| compound | theory | result |
|---|---|---|
| Fm-3m MgO(100) deposited on I-42d SiO2(001) | r2SCAN+rVV10 | shortest distance across the interface 1.64 Å; interface dipole Δ -3.58 eV |
| Pm-3n Nb3Sn(100) on P21/c Ca3WO6(010) | r2SCAN+rVV10 | shortest distance across the interface 2.10 Å; interface dipole Δ 0.50 eV |
| Pm-3m NbRh3(100) deposited on C2/m As2Te3(001) | r2SCAN+rVV10 | shortest distance across the interface 2.35 Å; interface dipole Δ 0.489 eV |
| I4/m Ta4N5(001) deposited on Fm-3m PbSe(100) | r2SCAN+rVV10 | shortest distance across the interface 2.78 Å |
| Fd-3m PrPt2(111) deposited on Fm-3m SrF2(111) | r2SCAN+rVV10 | shortest distance across the interface 2.35 Å; interface dipole Δ 1.19 eV |
| Fm-3m K2Te(111) deposited on R-3c Al6Ge5(10-11) | r2SCAN+rVV10 | shortest distance across the interface 2.69 Å; interface dipole Δ -2.60 eV |
| Pnma Sb2Se3(101) deposited on Fd-3m Ge(100), lattice match 4 | r2SCAN+rVV10 | shortest distance across the interface 2.25 Å; interface dipole Δ 1.03 eV |
| Fm-3m Al(111) on F-43m BeS(100), fit 2 | r2SCAN+rVV10 | shortest distance across the interface 2.46 Å; interface dipole Δ -0.425 eV |